First-principles data

Compound & Symmetry & System & Method & Result & experiment \\
\hline
Al2Se3 & P3m1 & - & HSE06 & computed band gap E$_{g}$ 2.15 eV & Al2Se3 (defect wurtzite, P63mc): band gap 3.1 eV (300 K) \\
KSrPS$_{4}$ & Pnma, orthorhombic & (100) surface, terminated by K over S, from the bulk band edges & HSE06 & surface ionization energy 5.05 eV & - \\
LiAgGa$_{2}$Te$_{4}$ & I$\bar{4}$2m, tetragonal & - & PBEsol & lowest zone-center optical phonon frequency (negative if imaginary) 40.18 cm-1 & - \\
TaNbVN$_{3}$ & Cm, monoclinic & - & HSE12s & computed band gap E$_{g}$ 0.00 eV & - \\